Computed values

Q: What does r2SCAN+rVV10 shifted to the HSE06 gap give for FrAuBr₃ [#139]?
A: The static index of refraction (electronic only) is 3.17, the electronic contribution to the dielectric constant is 10.1, the static electronic birefringence is 1.476, the 589 nm birefringence is 1.020, the lowest photon energy with direct absorption coefficient α_dir ≥ 1 μm⁻¹ is 0.89 eV and the calculated offset of the absorption onset above the band gap is 0.04 eV.